DFT results

[SevenNet-0 (machine-learned potential)] La2ZnTiO6 in R-3: unit cell volume (hexagonal axes, 30 atoms) = 378.4 Å³
[r²SCAN] Am2O2(CN2) in P-3m1: unit cell volume (7 atoms) = 106.3 Å³
[PBE] MnCuIn4 intermetallic in I422 (remark: not the ground state): unit cell volume = 247.1 Å³, number of formula units Z = 2
[PET-OMat-S (machine-learned potential)] NiAu2Zn intermetallic in P4mm: unit cell volume (Z = 1) = 60.36 Å³, volume per atom = 15.09 Å³
[PBE] strontium manganese hydride SrMnH8 in P42/nmc: unit cell volume (Z = 2) = 174.2 Å³
[PBEsol] VSi4C5 in R3m: unit cell volume (hexagonal axes, 30 atoms) = 317.8 Å³
[r²SCAN] Fe8C in I4/mmm: unit cell volume (18 atoms) = 201.1 Å³
[PBEsol] La3YSc2O6 in C2/m: unit cell volume (Z = 2) = 466.6 Å³
[SevenNet-0 (machine-learned potential)] Pt2CuAl6 intermetallic in I4/mmm: unit cell volume (18 atoms) = 306.2 Å³, volume per atom = 17.01 Å³
[vdW-DF-C09] Pb4Cd2Te3Se3 in C2: unit cell volume = 704.4 Å³, number of formula units Z = 2
[r²SCAN] Fe3Zn intermetallic in Cmmm: unit cell volume = 97.52 Å³, number of atoms in the cell = 8, volume per atom = 12.19 Å³
[r²SCAN] Y5Ir4Ni in P4/mmm: unit cell volume = 197.9 Å³, number of formula units Z = 1
[r²SCAN] La3Rh7Cu2 intermetallic in R-3m: unit cell volume (hexagonal axes, 36 atoms) = 634.3 Å³
[r²SCAN+rVV10] cesium lanthanum samarium selenide Cs4La3SmSe8 in R-3m: unit cell volume (hexagonal axes, 48 atoms) = 1685 Å³, volume per atom = 35.11 Å³
[r²SCAN+rVV10] NpOCl3 in P42/mnm: unit cell volume (Z = 4) = 510.6 Å³
[r²SCAN] Sn2CSi5 in Cmm2: unit cell volume = 326.4 Å³, number of formula units Z = 2
[MACE-MPA-0 (machine-learned potential)] La4NiPdSn8 in Cm: unit cell volume (Z = 2) = 754.5 Å³
[PET-OMat-S+D3(BJ) (machine-learned potential)] Cd6S5Se in C222: unit cell volume (24 atoms) = 618.0 Å³
[r²SCAN+D3(BJ)] HfSn2S4Se2 in P-3m1: unit cell volume = 214.3 Å³, number of formula units Z = 1
[PET-OMat-S (machine-learned potential)] MnAu4 intermetallic in I4/m: unit cell volume = 172.9 Å³, number of atoms in the cell = 10
[r²SCAN] Hf9Al4C6 in C2/m: unit cell volume (Z = 2) = 558.6 Å³
[LDA] Na3LiSn2O6 in P1: unit cell volume = 163.3 Å³, number of formula units Z = 1, volume per atom = 13.61 Å³
[SCAN+rVV10] Al2Se5 in C2/m: unit cell volume (14 atoms) = 350.1 Å³
[LDA] Janus SnSSe in P3m1: unit cell volume = 69.17 Å³, number of atoms in the cell = 3, volume per atom = 23.06 Å³